Computed values

orthorhombic Li3GeBO5 (Pna21); r²SCAN; magnetic moment: 0.00 μB/formula unit
orthorhombic Ti3Co8Al (Pmmm); SOGGA (remark: another spin order may be lower); magnetic moment: 1.15 μB/formula unit
Co3CuSn4 (P3m1); HSE06 (remark: another spin order may be lower); magnetic moment: 5.68 μB/formula unit
monoclinic Sc(O2)(OH)·3H2O (Cm); r2SCAN+rVV10; magnetic moment: 0.00 μB/formula unit
tetragonal RbHgF2 (I4/mmm); r²SCAN; magnetic moment: 0.00 μB/formula unit
tetragonal FeCo2Pd (P4/mmm); vdW-DF-cx; magnetic moment: 6.40 μB/formula unit
orthorhombic Cs2NaNbSn5 (Cmcm); PBE; magnetic moment: 0.00 μB/formula unit
trigonal Co2Cu7 (P-31m); PBEsol+SOC (remark: another spin order may be lower); magnetic moment: 2.91 μB/formula unit